Calculated properties

* CaPuO4 (calcium plutonium oxide) (space group R-3m): PBEsol unit cell volume (hexagonal axes, Z = 3) 220.6 Å³
* W5Mo4 intermetallic (space group C2/m): HSE06 unit cell volume 281.5 Å³, number of atoms in the cell 18
* V3S4 (space group C2/m): r2SCAN+rVV10 unit cell volume 229.0 Å³, number of formula units Z 2
* NaAg2BiBr6 (space group R3): r2SCAN unit cell volume (hexagonal axes, 30 atoms) 905.4 Å³, volume per atom 30.18 Å³
* CdHgTe2 (cadmium mercury telluride) (space group R3m): r2SCAN unit cell volume (hexagonal axes) 424.9 Å³, number of formula units Z 3
* KCdBi intermetallic (space group P63/mmc): r2SCAN unit cell volume (Z = 2) 222.4 Å³, volume per atom 37.06 Å³
* Sr3Cu4Tc2O9 (strontium copper technetium oxide) (space group Cmme): r2SCAN+U unit cell volume 1083 Å³, number of atoms in the cell 72
* TlAgZn14S16 (thallium silver zinc sulfide) (space group P3m1): r2SCANh unit cell volume 649.3 Å³, number of atoms in the cell 32
* Na3LiBr4 (sodium lithium bromide) (space group Pm-3m): PBE+D3(BJ) unit cell volume 195.9 Å³, number of formula units Z 1
* O3 Se5 W2 (space group Cc): r2SCAN+rVV10 unit cell volume 978.4 Å³, number of formula units Z 4
* NbPt2Cu intermetallic (space group Pmmn): r2SCAN unit cell volume 119.0 Å³, number of formula units Z 2, volume per atom 14.87 Å³
* ZrCuAl2 intermetallic (space group Cmcm): PET-OMat-S (machine-learned potential) unit cell volume (Z = 4) 262.1 Å³, volume per atom 16.38 Å³